CdB₂O₄ (space group Pc, no. 7) by r²SCAN -> cell volume 130.6 Å³, number of atoms in the cell 14, volume per atom 9.330 Å³
Cd3ZnHgSeTe4 (space group Pm) by PET-MAD-S 1.6 (machine-learned potential) -> conventional cell volume 651.1 Å³, number of formula units Z 2
Ca3Sb2 (space group Pnma) by r2SCAN+rVV10 -> unit cell volume 636.6 Å³, number of formula units Z 4, volume per atom 31.83 Å³
rock-salt NbC (space group Fm3̄m, no. 225) by GGA-PBEsol -> unit cell volume (8 atoms) 88.01 Å³
KAgPuTeSe₂ (space group P2₁/m, no. 11) by r2SCAN+rVV10 -> unit cell volume 352.2 Å³, number of atoms in the cell 12
Zr₄InB₂S (space group P6̄m2, no. 187) by r2SCAN+D3(BJ)-ATM -> cell volume 143.9 Å³, number of formula units Z 1
Mg2Cd5Se2Te5 (space group R3m) by GGA-PBEsol -> unit cell volume (hexagonal axes) 1345 Å³, number of formula units Z 3
Na₄MgF₆ (space group R3̄c, no. 167) by r²SCAN -> volume of the conventional unit cell (hexagonal axes) 796.0 Å³, number of atoms in the cell 66
BaPb₂F₆ (space group Pnma, no. 62) by PBE0 -> unit cell volume 614.9 Å³, number of atoms in the cell 36
Cs₅Cd₂Tl₁₁ (space group Amm2, no. 38) by r²SCAN -> unit-cell volume (36 atoms) 1409 Å³, volume per atom 39.14 Å³
MgZr₂In₅ (space group P4/mmm, no. 123) by r²SCAN -> conventional cell volume 174.9 Å³, number of atoms in the cell 8
Th₂Mn₃Al (space group R3̄m, no. 166) by r²SCAN -> conventional cell volume (hexagonal axes, 18 atoms) 373.3 Å³
LiInIr₄O₈ (space group F4̄3m, no. 216) by PET-MAD-S 1.6 (machine-learned potential) -> unit cell volume (56 atoms) 670.5 Å³
MgOF (space group C2/m, no. 12) by SevenNet-0 (machine-learned potential) -> volume of the conventional unit cell (Z = 4) 121.7 Å³
IrPtSi₂ (space group P4/mmm, no. 123) by RPBE -> unit-cell volume (Z = 1) 56.81 Å³
NiPt₂Rh (space group P4/mmm, no. 123) by r²SCAN -> volume of the unit cell (Z = 1) 55.53 Å³
SrCo₂SiGe (space group I4mm, no. 107) by HSE06 (remark: doubtful: a missing or small moment may come from starting with too little spin, or none) -> unit-cell volume 167.7 Å³, number of formula units Z 2, volume per atom 16.77 Å³
iodargyrite (AgI) by r²SCAN -> unit-cell volume 141.9 Å³, number of formula units Z 2, volume per atom 35.48 Å³
GeSiCSn (space group R3m, no. 160) by rev-vdW-DF2 -> unit cell volume (hexagonal axes, Z = 3) 210.9 Å³, volume per atom 17.58 Å³
Rb₅TlO₄ (space group Pmmn, no. 59) by r²SCAN -> unit-cell volume 492.6 Å³, number of formula units Z 2, volume per atom 24.63 Å³
SrCu₂AlSe₄ (space group I4̄2m, no. 121) by r²SCAN -> conventional cell volume 363.7 Å³, number of atoms in the cell 16
Li11Ta3O12F2 (space group P1) by r2SCAN+rVV10 -> cell volume 252.3 Å³, number of atoms in the cell 28
KYHgS₃ (space group Cmcm, no. 63) by r2SCAN+rVV10 -> cell volume 610.6 Å³, number of formula units Z 4
cubic perovskite PbZrO₃ by r²SCAN -> unit-cell volume (5 atoms) 72.07 Å³, volume per atom 14.41 Å³
Ag6InSn (space group P4/mmm) by PET-OMat-S (machine-learned potential) -> volume of the unit cell (8 atoms) 153.9 Å³
InGaAlSb₃ (space group P3m1, no. 156) by GGA-PBE -> volume of the conventional unit cell (Z = 1) 193.3 Å³
ZnY₂SnS₆ (space group P6̄m2, no. 187) by PET-OMat-S (machine-learned potential) -> volume of the conventional unit cell (Z = 1) 243.5 Å³
SrCaAu4Sn2 (space group R-3m) by r²SCAN -> unit-cell volume (hexagonal axes, 24 atoms) 553.9 Å³
Li12AgTi5Si6O29 (space group Cmm2) by r²SCAN -> volume of the conventional unit cell (Z = 2) 1100 Å³
Sc6PdAu5 (space group Cmmm) by r²SCAN -> unit cell volume (24 atoms) 459.6 Å³
AgCoB (space group P4/nmm, no. 129) by PET-OMat-S (machine-learned potential) -> cell volume 68.94 Å³, number of atoms in the cell 6
YIn₇N₈ (space group P4/mmm, no. 123) by GGA-PBEsol -> cell volume (Z = 1) 205.1 Å³, volume per atom 12.82 Å³